With r2SCAN meta-GGA, we obtain for Ba3SrCuO5 [Cmcm] a density of 5.74 g/cm³, an energy above competing phases of 41 meV/atom and a cohesive energy of 5.02 eV/atom.
With r2SCAN+rVV10, we obtain for Cs3PO2S2 [Pnma, orthorhombic] a density of 3.91 g/cm³, an energy above competing phases of 23 meV/atom and a cohesive energy of 4.05 eV/atom.
With r2SCAN meta-GGA, we obtain for KPtO2 [Cmcm, orthorhombic] a density of 5.72 g/cm³ and a cohesive energy of 4.11 eV/atom.
With r2SCAN meta-GGA, we obtain for Sc2TaVC4 [P63/mmc, hexagonal] a density of 6.87 g/cm³, a cohesive energy of 7.15 eV/atom and a states at Fermi level of 0.25 per eV per atom.
Calculations on KGa2Al2 [I4/mmm, tetragonal] with r2SCAN meta-GGA yield a density of 3.64 g/cm³, an energy above competing phases of -13 meV/atom, a cohesive energy of 2.89 eV/atom and a states at Fermi level of 0.22 per eV per atom.
With DFT (PBE), we obtain for VMnFe2 [Fm-3m, cubic] a density of 7.73 g/cm³, a cohesive energy of 4.84 eV/atom and a states at Fermi level of 0.94 per eV per atom.
Experiment gives NaIO4 (I41/a) a density of 4.12 g/cm³ (tetragonal, single crystal). With r2SCAN+rVV10, we obtain for scheelite-type NaIO4 a density of 4.38 g/cm³ and a cohesive energy of 3.08 eV/atom.
Calculations on BaBe3O4 [P-62c, hexagonal] with r2SCAN meta-GGA yield a density of 4.38 g/cm³, an energy above competing phases of -8 meV/atom and a cohesive energy of 6.03 eV/atom.
In experiments on In2O3 (Ia-3), the cohesive energy is 4.46 eV per atom (heats of formation). In experiments on In2O3 (rhombohedral, R-3c), the density is 7.31 g/cm³ (calculated from the unit cell). Calculations on corundum-type In2O3 (ISPIN = 1) with r2SCAN meta-GGA yield a density of 7.23 g/cm³ and a cohesive energy of 4.49 eV/atom.
With r2SCAN+rVV10, we obtain for Na2CdSnSe4 [Pmn21] a density of 4.06 g/cm³, an energy above competing phases of 48 meV/atom and a cohesive energy of 3.08 eV/atom.
With r2SCAN+U, we obtain for MnZr2Cl6 [C2/m] a density of 3.52 g/cm³ and an energy above competing phases of 37 meV/atom.
With r2SCAN meta-GGA, we obtain for CuAlGe2As4 [I-4] a density of 5.02 g/cm³, an energy above competing phases of 4 meV/atom and a cohesive energy of 3.54 eV/atom.